First-principles data

We ran DFT (r2SCAN) on ScZr<sub>2</sub>Al (P4/mmm, #123) and found that its electric field gradient (EFG) V<sub>zz</sub> at scandium nuclei is 0.17 ×10²¹ V/m², its quadrupole asymmetry parameter for scandium is 0.00, its magnitude of the Sc quadrupole coupling constant is 0.921 MHz, its highest-frequency Sc NQR line is 0.197 MHz, its electric field gradient (EFG) V<sub>zz</sub> at zirconium nuclei is -3.40 ×10²¹ V/m² and its quadrupole asymmetry parameter for zirconium is 0.83.